LDA predicts that SiI4 [P-43m] has a conventional cell volume of 202.7 Å³ and a number of formula units Z of 1. GGA-PBE gives SrNiSn4 [Cmcm] a conventional cell volume of 604.6 Å³ and a number of atoms in the cell of 24. GGA-PBEsol predicts that Ni3Al4 [R-3m] has a conventional cell volume (hexagonal axes) of 272.9 Å³ and a number of formula units Z of 3. r²SCAN+U predicts that ZnCoFe4O8 [R3m] has a conventional cell volume (hexagonal axes, 42 atoms) of 448.6 Å³. rVV10 predicts that trigonal Ge2Sb2Te5 has a conventional cell volume (9 atoms) of 284.1 Å³. HSEsol gives K2GeBr6 [Fm-3m] a conventional cell volume (36 atoms) of 1093 Å³. GGA-PBE predicts that LiTi2In2 [I4/mmm] has a conventional cell volume (Z = 2) of 188.9 Å³. HSE predicts that SrAg3F6 [Cmmm] has a conventional cell volume (Z = 2) of 351.2 Å³. r²SCAN predicts that LiMnPtSi [F-43m] has a conventional cell volume (16 atoms) of 215.4 Å³ and a volume per atom of 13.46 Å³. vdW-DF2 gives anatase TiO2 [I41/amd] a conventional cell volume (Z = 4) of 145.4 Å³. MS-PBEl gives ScRh4In3 [Pmmm] a conventional cell volume of 131.5 Å³ and a number of atoms in the cell of 8. r²SCAN gives Er5Tl3 [P63/mcm] a conventional cell volume (Z = 2) of 447.0 Å³. r²SCAN+D3(BJ) gives BeZn3SeTeS2 [Pmm2] a conventional cell volume of 164.6 Å³ and a number of atoms in the cell of 8. HSE gives BaAgAl3 [I4mm] a conventional cell volume of 235.1 Å³, a number of formula units Z of 2 and a volume per atom of 23.51 Å³. TM predicts that ScInS2 [R-3m] has a conventional cell volume (hexagonal axes) of 264.5 Å³ and a number of formula units Z of 3. r²SCAN gives Y5Zn2Bi [I4/mcm] a conventional cell volume of 858.9 Å³ and a number of formula units Z of 4. r²SCAN+D4 predicts that chalcopyrite LiInTe2 [I-42d] has a conventional cell volume (16 atoms) of 525.9 Å³ and a volume per atom of 32.87 Å³. r²SCAN predicts that Cu3Ge [I4/mmm] has a conventional cell volume (8 atoms) of 98.93 Å³. vdW-DF-C09 predicts that K2PdS2 [Cmc21] has a conventional cell volume of 480.7 Å³ and a number of formula units Z of 4. CHGNet 0.3.0 (machine-learned potential) gives PtCoB2 [I-4m2] a conventional cell volume of 151.6 Å³, a number of formula units Z of 4 and a volume per atom of 9.473 Å³. r²SCAN predicts that SbSeO [I4/mmm] has a conventional cell volume (Z = 4) of 230.6 Å³. r²SCAN+rVV10 gives Ag2FeSnSe4 [Pmn21] a conventional cell volume of 413.6 Å³, a number of formula units Z of 2 and a volume per atom of 25.85 Å³. N12 predicts that RuBiO3 [Pm-3m] has a conventional cell volume of 60.50 Å³ and a number of formula units Z of 1. rev-vdW-DF2 predicts that NaHS [P21/m] has a conventional cell volume of 101.6 Å³ and a number of atoms in the cell of 6.